First-principles data

We ran DFT-r2SCAN on La<sub>2</sub>OC<sub>2</sub>N<sub>4</sub> (Pm, monoclinic) and found that its volume per atom is 14.8 A^3/atom.
When RhS2 (Pa-3) is calculated with SCAN, the mean density of states in a window of roughly ±0.4 eV centred on E<sub>F</sub> is 0.703 states/eV per atom.
We ran rSCAN on rock-salt rubidium fluoride (at 2 gigapascals) (remark: doubtful) and found that its direction-averaged hole mass m<sub>h</sub> (harmonic mean) is 2.499 m₀.
When BaAlH5 (Pna21) is calculated with r2SCAN+rVV10, the ρ<sub>calc</sub> is 3.48 g/cm³, the energy above the lowest-energy combination of other phases is -45 meV/atom and the cohesive energy is 2.98 eV per atom.
We ran r2SCAN+rVV10 on VOF<sub>2</sub>·H<sub>2</sub>O (Pc, monoclinic) and found that its ρ<sub>calc</sub> is 3.04 g/cm³, its energy above the lowest-energy combination of other phases is 14 meV/atom and its cohesive energy is 4.63 eV per atom.
When MnBaGe (P4/nmm, tetragonal) is calculated with DFT-r2SCAN, the ρ<sub>calc</sub> is 5.45 g/cm³, the energy above the lowest-energy combination of other phases is -52 meV/atom, the cohesive energy is 3.59 eV per atom and the DOS at the Fermi level is 0.10 per eV per atom.
We ran r2SCAN+rVV10 on Ge<sub>7</sub>Sb<sub>2</sub>Se<sub>10</sub> (R-3m, rhombohedral) and found that its ρ<sub>calc</sub> is 5.48 g/cm³, its energy above the lowest-energy combination of other phases is 23 meV/atom, its cohesive energy is 3.44 eV per atom and its DOS at the Fermi level is 0.00 per eV per atom.
We ran DFT-r2SCAN on hcp scandium (P6<sub>3</sub>/mmc, hexagonal) (ε_[0001] = -1.5%, uniaxial) and found that its resistivity ρ at 300 K is 51.4 μΩ·cm. When unstrained Sc (α, P63/mmc) is measured, the resistivity is 56.2 μΩ cm (298 K).